First-principles data

r²SCAN+U gives monoclinic LaPu2O6 (Cm, No. 8) a total spin magnetic moment with spin-orbit coupling of 6.72 μB per formula unit. r2SCAN gives La5Pt2Bi (I4/mcm) a total spin magnetic moment with spin-orbit coupling of 0.61 μB per formula unit. r²SCAN+U predicts that rhombohedral Tl2Fe2O7 (R-3m, No. 166) has a total spin magnetic moment with spin-orbit coupling of 7.98 μB per formula unit. r2SCAN gives Sc2ZrPt (Cmcm) a total spin magnetic moment with spin-orbit coupling of 0.20 μB per formula unit. r2SCAN gives monoclinic Na4AcO4 (C2/m, No. 12) a total spin magnetic moment with spin-orbit coupling of 0.80 μB per formula unit. r2SCAN gives tetragonal Mn5Sn7 (I4mm, No. 107) a total spin magnetic moment with spin-orbit coupling of 10.96 μB per formula unit. r2SCAN predicts that hexagonal Sc5MgSn3 (P6_3/mcm, No. 193) has a total spin magnetic moment with spin-orbit coupling of 2.56 μB per formula unit. r2SCAN predicts that trigonal TlPu2O6 (P-31m, No. 162) has a total spin magnetic moment with spin-orbit coupling of 6.70 μB per formula unit. r2SCAN predicts that Sr8AuGa2 (Cm) has a total spin magnetic moment with spin-orbit coupling of 0.78 μB per formula unit. r2SCAN predicts that hexagonal La6GaSn2 (P-62m, No. 189) has a total spin magnetic moment with spin-orbit coupling of 4.99 μB per formula unit. r2SCAN gives tetragonal K4YPu3O12 (I4/mmm, No. 139) a total spin magnetic moment with spin-orbit coupling of 4.71 μB per formula unit.